| formula | symmetry | functional | remark | result |
|---|---|---|---|---|
| Al2IrMn | P4/mmm | DFT-r2SCAN | - | net magnetic moment 2.67 μB/formula unit |
| F2N3Ti3 | I4/mmm | DFT-r2SCAN | - | magnetic moment per formula unit 0.00 μB |
| CoCrFe2 | I-4m2 | BEEF-vdW | doubtful; another spin order may be lower | magnetic moment per formula unit 3.36 μB |
| alpha-Sr2VO4 | I4/mmm | DFT (LDA) | other calculations of this phase find no net moment | magnetic moment 0.78 μB/formula unit |
| silver iodide | P3_221 | r2SCAN+D4 | - | net magnetic moment 0.00 μB per formula unit |
| Ba2EuSbO6 | Fm-3m | DFT (LDA) | - | net moment 6.0 μB/formula unit |
| Al2CS | I-42d | HSEsol | - | net moment 0.00 μB/formula unit |
| Br4NaTl | P2_12_12_1 | r2SCAN+rVV10 | - | total magnetic moment 0.00 μB/formula unit |
| MnCu5 | P2/m | DFT-PBEsol | another spin order may be lower | magnetic moment 3.66 μB per formula unit |
| AlNb2O8V | Cm | mBJ | another spin order may be lower | magnetic moment 2.00 μB per formula unit |
| RhZrTe4 | P2/m | r2SCAN+rVV10 | - | total spin moment 0.00 μB per formula unit |
| Fe5Pd7 | P4/mmm | DFT-r2SCAN | - | total magnetic moment per formula unit 18.40 μB |
| In2Te8Zn5 | I-4m2 | r2SCAN+rVV10 | - | net magnetic moment 0.00 μB/formula unit |
| C3CsN3Ru | Fm-3m | r2SCAN+rVV10 | - | net magnetic moment per formula unit 0.00 μB |
| tin(IV) fluoride | I4/mmm | r2SCAN+rVV10 | - | magnetic moment per formula unit 0.00 μB |
| As2CrTi | P-3m1 | DFT (LDA) | - | total spin moment 0.00 μB/formula unit |
| CuMn2NiSb2 | R3m | DFT-r2SCAN | - | total spin moment 9.00 μB per formula unit |
| GeIn2NiO6 | R3 | r2SCAN+U | - | total magnetic moment 0.00 μB per formula unit |
| O20Sn9Ti | C2/m | DFT-r2SCAN | - | net moment 0.00 μB/formula unit |
| K4BeBi2 | R-3m | r2SCAN+rVV10 | - | net magnetic moment 0.00 μB/formula unit |
| CCoNiY2 | P4/mmm | DFT-r2SCAN | - | total spin moment per formula unit 0.00 μB |
| Ruddlesden–Popper NaO4SmTi | P4/nmm | DFT-r2SCAN | 4f moments left out | net moment per formula unit 0.00 μB |
| CdI2-type iron(II) bromide | - | r2SCAN+rVV10 | - | magnetic moment per formula unit 0.00 μB |
| disilicon dinitride oxide | Aea2 | DFT-r2SCAN | - | net magnetic moment 0.00 μB/formula unit |